Task: estimate the PBEsol result for Ba3Lu4O9 (R3, #146) (biaxial ε∥ = +2.4%, (10-10) plane).
Answer: wavenumber of the lowest-lying optical phonon at the Brillouin zone centre (negative if imaginary) 38.83 cm-1, mean electronic dielectric constant ε∞ 4.358 and static refractive index n(0) averaged over directions 2.088

Q: What does PET-MAD-S 1.6 (machine-learned potential) give for NaCaLuF6 (P3, #143)?
A: The bulk modulus is 87 GPa.